| formula | symmetry | method | remark | result |
|---|---|---|---|---|
| strontium aluminum tantalum oxide (Sr<sub>2</sub>AlTaO<sub>6</sub>) | P4/mmm | PW91 | - | unit cell volume (Z = 1) 124.1 Å³; volume per atom 12.41 Å³ |
| strontium indium oxide (Sr<sub>3</sub>InO) | Pm-3m | revTPSS | - | cell volume V (Z = 1) 140.6 Å³ |
| Cd<sub>2</sub>MgSe<sub>2</sub>Te | Cm | GGA-PBEsol | - | unit cell volume 355.4 Å³; number of atoms in the cell 12; volume per atom 29.62 Å³ |
| MnRu<sub>2</sub>Zn intermetallic | Fm-3m | MACE-MPA-0 (machine-learned potential) | not the ground state | unit cell volume 215.5 Å³; number of atoms in the cell 16; volume per atom 13.47 Å³ |
| hafnium copper phosphide (HfCu<sub>2</sub>P<sub>2</sub>) | P-3m1 | r²SCAN | - | cell volume 75.95 Å³; number of formula units Z 1; volume per atom 15.19 Å³ |
| CaSrSiO<sub>4</sub> | Pnma | HSE | - | volume of the conventional unit cell (28 atoms) 420.0 Å³ |
| BaSr2In | I4/mmm | GGA-PBEsol | - | unit cell volume (Z = 4) 706.0 Å³ |
| CAsO3 | R-3m | HSE06+D3 | - | volume of the unit cell (hexagonal axes, 30 atoms) 345.2 Å³ |
| yttrium gallium oxide (YGaO<sub>3</sub>) | R-3c | HSE | - | conventional cell volume (hexagonal axes) 328.0 Å³; number of atoms in the cell 30 |
| Nb2CN | Cmc21 | OFR2 | - | unit-cell volume (16 atoms) 177.3 Å³; volume per atom 11.08 Å³ |
| Au<sub>2</sub>Pb intermetallic | Fm-3m | OFR2 | - | unit cell volume (12 atoms) 288.2 Å³ |
| CaCu<sub>3</sub> intermetallic | R-3m | r²SCAN | - | unit cell volume (hexagonal axes, Z = 3) 216.5 Å³ |
| TiPdNiGa intermetallic | F-43m | PET-OMat-S (machine-learned potential) | - | unit cell volume 226.2 Å³; number of formula units Z 4; volume per atom 14.14 Å³ |
| Mn<sub>3</sub>Pd<sub>4</sub>In intermetallic | I4/mmm | r²SCAN | not the ground state | unit cell volume 249.9 Å³; number of atoms in the cell 16 |
| AlB<sub>6</sub>N<sub>4</sub>Sb<sub>3</sub> | Cm | AM05 | - | cell volume 339.5 Å³; number of atoms in the cell 28 |
| lead hafnium titanium oxide (Pb<sub>2</sub>HfTiO<sub>6</sub>) | Fm-3m | MACE-MPA-0 (machine-learned potential) | - | conventional cell volume 536.8 Å³; number of formula units Z 4; volume per atom 13.42 Å³ |